Computed values

Compound & Symmetry & Functional & Unit cell volume (16 atoms) [Å³] \\
\hline
Si2GeSn & Cm & LDA & 383.7 \\